crystal; symmetry; case; method; remark; result
β-LiAsSe2; -; Sn incorporated on the As sublattice; r²SCAN with HSE06 band edges; -; "unpaired electron count at charge 0 1; unpaired electron count at charge -1 0.00"
CsIn3Br8; P-3m1; -; r²SCAN+rVV10 shifted to the HSE06 gap; -; "ordinary refractive index at 589 nm 1.83; n_c(589 nm) 1.94"
Cr3RhIr4; #139; -; r2SCAN; -; "d(log moment)/d(log volume) 1.67; bulk modulus −V(∂P/∂V) 256 GPa"
NbWAu2; #47; -; r2SCAN; -; "crystal density 16.60 g/cm3; average nearest-neighbour interatomic distance 2.765 Å; a 2.784 Å; lattice parameter b 4.318 Å; lattice parameter c 5.580 Å; avg. NN distance at the Au site (12 neighbors) 2.878 Å"
Li4Ni3Ti5O16; P2/m; -; r²SCAN+U; -; incompressibility 131 GPa
P21/m TaS3(10-2) on P63/mmc Al5C3N(0001); -; -; r²SCAN+rVV10; -; "smallest cross-interface atomic separation 2.49 Å; potential step due to the interface dipole 0.56 eV"
Zr2MnIr2RuAl2; #115; -; HSE06; -; "near-Fermi-level density of states (DOS, window half-width ≈ 0.2 eV) 0.238 states/eV per atom; degree of spin polarisation around E_F -25.73 %; largest atomic spin magnetic moment 4.388 μB"
Mg2CdZn2Te5; I-4m2; -; MN15; -; calculated electronic band gap 3.07 eV
R-3m RbYS2(0001) on Fm-3m CaS(100); -; -; r²SCAN+rVV10 with HSE06 band edges; -; "VBM of RbYS2 relative to CaS 2.86 eV; CBM of RbYS2 relative to CaS 2.68 eV"
Sr2ZnMoO6; I4/m; La on Sr's site; r²SCAN with HSE06 band edges; further charges may be stable; "ZPL for capture of a valence-band hole (initial charge state 0) 3.03 eV; relaxation energy for hole capture in charge state 0 0.78 eV; average phonon energy for hole capture in charge state 0 73 meV; Huang–Rhys factor S (lower bound, hole capture, q = 0) 10.6; classical energy barrier for hole capture by multiphonon emission at charge 0 1.61 eV; emission peak energy for radiative hole capture in charge state 0 2.24 eV"
La3AgSiS7; P63; Zr on La's site; r²SCAN with HSE06 band edges; further charges may be stable; "ZPL for capture of a valence-band hole (initial charge state 0) 2.11 eV; relaxation energy for hole capture in charge state 0 0.40 eV; average phonon energy for hole capture in charge state 0 26 meV; Huang–Rhys factor S (lower bound, hole capture, q = 0) 15.3; classical energy barrier for hole capture by multiphonon emission at charge 0 1.85 eV; emission peak energy for radiative hole capture in charge state 0 1.71 eV"
CaAl2Se4; Cccm; -; r²SCAN+rVV10; -; "electric field gradient V_zz at Ca 1.06 ×10²¹ V/m²; η_Q(Ca) 0.74; absolute value of eQV_zz/h at the calcium nucleus 1.04 MHz; position of the highest-frequency peak in the calcium NQR spectrum 0.211 MHz; electric field gradient V_zz at Al -0.95 ×10²¹ V/m²; η_Q(Al) 0.39"